formula, space group, method, remark, result
ZnSnP14, "Pnma, orthorhombic", PET-MAD-S 1.6 (machine-learned potential), -, unit-cell volume 1366 Å³; number of formula units Z 4
wurtzite GaSb, -, PET-OMAD-S (machine-learned potential), -, volume of the unit cell (4 atoms) 114.0 Å³
SiHS, P21/c, r2SCAN, -, volume of the conventional unit cell 227.8 Å³; number of formula units Z 4
GeTc2O6, "Pbcn, orthorhombic", HSE06, -, unit-cell volume 368.6 Å³; number of formula units Z 4
ZrSe2, "P-3m1, trigonal", r2SCAN+rVV10, -, unit cell volume 76.84 Å³; number of formula units Z 1
BeHgZn2S3Se, "Cm, monoclinic", HSE06, -, conventional cell volume 329.8 Å³; number of atoms in the cell 16
In6P2As3Sb, "Pmm2, orthorhombic", r2SCAN, -, unit-cell volume (12 atoms) 343.1 Å³; volume per atom 28.59 Å³
BaIn2Sb4, Pnma, r2SCAN, -, unit cell volume 933.8 Å³; number of atoms in the cell 28
La2Zn2Cu, "C2/m, monoclinic", HSE06, -, cell volume V 478.2 Å³; number of atoms in the cell 20
GdScO3, "P-3m1, trigonal", MACE-MPA-0 (machine-learned potential), -, volume of the conventional unit cell 257.1 Å³; number of formula units Z 4
WCoCu, Imm2, PET-OMat-S (machine-learned potential), -, unit cell volume (6 atoms) 76.03 Å³
ordered Sn0.25Si0.75, "P21/m, monoclinic", r2SCAN, -, cell volume V (16 atoms) 372.5 Å³
CoFeSb, "P4/nmm, tetragonal", HISS, -, cell volume V 96.67 Å³; number of atoms in the cell 6
SnSiO4, "P321, trigonal", SevenNet-0 (machine-learned potential), -, cell volume 239.0 Å³; number of formula units Z 2
ZrInAl2, "P4/mmm, tetragonal", PET-OMAD-S (machine-learned potential), -, conventional cell volume (4 atoms) 73.68 Å³
Na2LiAg2AuC6, "C2, monoclinic", r2SCAN, -, volume of the conventional unit cell 469.7 Å³; number of formula units Z 2; volume per atom 19.57 Å³
W2MoIrO8, Cmm2, r2SCAN, -, unit-cell volume (Z = 2) 267.5 Å³; volume per atom 11.15 Å³
SnGe2N4, "R3m, rhombohedral", PBE, -, volume of the unit cell (hexagonal axes) 478.2 Å³; number of atoms in the cell 42; volume per atom 11.39 Å³
CsLiNpBr5, "P-1, triclinic", r2SCAN+rVV10, -, conventional cell volume 547.4 Å³; number of formula units Z 2
Na2SrBe2F8, R-3m, HSE06, -, cell volume V (hexagonal axes) 457.4 Å³; number of formula units Z 3
PNS2Cl6, "Immm, orthorhombic", rev-vdW-DF2, -, unit cell volume 460.1 Å³; number of atoms in the cell 20
2H-WSe2, P63/mmc, SevenNet-l3i5+D3(BJ) (machine-learned potential), -, cell volume V (Z = 2) 119.9 Å³
Nb2O5, Fdd2, PBEsol, doubtful, cell volume (Z = 8) 1350 Å³
Ga5N2As3, R3m, r2SCAN, -, "cell volume (hexagonal axes, Z = 3) 538.0 Å³"